Computed values

formula, symmetry, theory, remark, result
Zr2CrMn2Fe, C2/m, GGA-PBEsol, doubtful, conventional cell volume (Z = 2) 168.4 Å³; volume per atom 14.03 Å³
intermetallic TiRuIrPt, Pmmm, MACE-MPA-0 (machine-learned potential), -, volume of the unit cell (Z = 1) 59.01 Å³
SnLi2SeS2, Cmc2_1, HSE06+D3, -, volume of the conventional unit cell 524.4 Å³; number of atoms in the cell 24
intermetallic CrRu2, C2/m, GGA-PBEsol, -, volume of the unit cell (Z = 4) 152.6 Å³
FeSi (iron monosilicide), Pm-3m, GGA-PBEsol, -, volume of the unit cell (Z = 1) 20.42 Å³
intermetallic Sc3PdPtIn3, P-6, r²SCAN, -, volume of the conventional unit cell (Z = 1) 162.3 Å³; volume per atom 20.29 Å³
BiLi4RbCsSb, Pmm2, PET-OMat-S (machine-learned potential), -, cell volume V (8 atoms) 257.8 Å³
Mg2RhPd, P4/mmm, r²SCAN, -, cell volume V 60.44 Å³; number of atoms in the cell 4
TiSi (titanium monosilicide), Cmmm, GGA-PBE, -, conventional cell volume 58.27 Å³; number of formula units Z 2
Sm2FeGe4, Amm2, HSE, -, unit cell volume (14 atoms) 295.6 Å³
simple cubic Bi, Pm-3m, PET-OMat-S (machine-learned potential), -, cell volume (1 atom) 35.26 Å³
Ag2TeO2, P321, r²SCAN+rVV10, -, conventional cell volume 297.6 Å³; number of formula units Z 3
intermetallic CoIr14Ga16, Fm-3m, r²SCAN, -, unit-cell volume (124 atoms) 1731 Å³
FeCo4Al3, P4/mmm, r²SCAN, -, unit cell volume 90.88 Å³; number of atoms in the cell 8
intermetallic Ta3Mo2, R-3m, EAM (force field), -, cell volume V (hexagonal axes) 255.2 Å³; number of formula units Z 3
V4Ba2Te3O18, C2/c, HSE06+D3, -, unit cell volume (Z = 4) 1574 Å³; volume per atom 14.57 Å³